According to r²SCAN+U+rVV10, Mn2AuBr8 in C2/m has a number of electrons in occupied 3d states per Mn atom of 5.2, an occupied Mn 3d band centre relative to EF of -3.87 eV, a number of electrons in occupied 5d states per Au atom of 9.2, an occupied Au 5d band centre relative to EF of -4.55 eV, a number of electrons in occupied 4p states per Br atom of 5.4 and an occupied Br 4p band centre relative to EF of -2.31 eV.

According to r²SCAN+U, Ho2CuB8O16 in Pbam (remark: 4f levels left out) has an energy above the convex hull of 22 meV per atom, a mass per unit volume of 4.65 g/cm³ and a M_tot (excl. 4f) of 1 μB per formula unit.

At the r²SCAN+rVV10 level, a statistically disordered mixed crystal of Cu2Cd0.4Zn0.6GeTe4 in I-42m shows a mixing energy of 1.2 meV per atom, an interaction parameter of mixing Ω_mix of 0.038 eV per shared site, a mass per unit volume of 6.03 g/cm³ and a volume in excess of the Vegard's law prediction of 0.0 %.

At the r2SCAN meta-GGA level, the Mössbauer hyperfine parameters of 193Ir in Y3IrS2 in I4/mmm shows an Ir Mössbauer shift δ (w.r.t. Ir metal) of 3.28 mm/s.

According to r2SCAN meta-GGA, La5Cu2Ga3Al15 in I4mm has a mass per unit volume of 4.71 g/cm³.

At the r²SCAN + SOC level, V4Cr3Fe in P4/mmm shows a magnetocrystalline anisotropy constant of 0.030 MJ/m³, a magnetic anisotropy energy (MAE) of 0.0023 meV per magnetic atom and a μ₀M_spin of 0.16 T.

According to r²SCAN+rVV10 with HSE06 band edges, the Cu self-interstitial (Cu_i) in CuAlTe2 (copper aluminum telluride) in I-42d (in the growth regime where the defect forms most readily) has an E_form (EF at midgap) of 1.71 eV.

At the r2SCAN meta-GGA level, Pd4SnSb3 in Imm2 (remark: metallic, and in good metals electrons carry most of the heat) shows a ratio of bulk to shear moduli (K/G) of 3.33, a vl of 4.20 km s⁻¹, a transverse elastic wave velocity vt of 1.95 km s⁻¹, a mean sound speed of 2.19 km s⁻¹, a θD of 239 K and a minimum lattice thermal conductivity κ_min of 0.60 W/(m K).

According to r2SCAN meta-GGA, HfFe4Ni15 in P4/mmm has a bulk modulus B0 of 208 GPa.

At the PBEsol+DMFT level, the ordered Hf0.5Ti0.5N (001) surface in I4_1/amd (4.4-Å-thick slab) shows a calculated energy gap of 0.00 eV.

At the HSE06 hybrid DFT level, a Na–vacancy defect pair (NaCa–VF) in CaF2 (calcium difluoride) in Fm-3m shows a spin magnetic moment in the +1 charge state of 1 μ_B, a spin magnetic moment in the 0 charge state of 0 μ_B, a spin magnetic moment in the -1 charge state of 1 μ_B and a spin magnetic moment in the -2 charge state of 0 μ_B.

According to r²SCAN+D3(BJ), C2As2F12N2Te4 in P2_1/c (at 0.5 GPa) (remark: doubtful) has an electron band mass of 2.28 m₀.

At the r2SCAN meta-GGA level, RuAs4 in P2_1/c shows an energy above the convex hull of 61 meV per atom, an atomization energy per atom of 3.76 eV atom⁻¹ and a mass per unit volume of 7.05 g/cm³.

According to DFT-LDA, Pd2AuSn2 in P3m1 (at 3 GPa) has a DOS within ~0.2 eV of EF of 0.326 states/eV per atom.

At the r2SCAN meta-GGA level, an Al–Mg defect pair (AlSi–MgSi) in alpha-quartz silicon dioxide (remark: the host may rearrange around Al_Si–Mg_Si(+1); the host may rearrange around Mg_Si(+1); a lower state of Mg_Si(+1) may be missing) shows an E_bind (Al_Si[0] + Mg_Si[+1] ⇌ (Al_Si–Mg_Si)[+1], energy cost of separating the pair) of 1.36 eV.

At the r²SCAN+rVV10 level, non-crystalline S60Sb40 (remark: a learned potential made the glass; this method failed its lab check; its conductivities tend to be low) shows an Allen-Feldman thermal conductivity at room temperature of 0.221 W/(m K) and a thermal diffusivity α at room temperature of 0.161 mm²/s.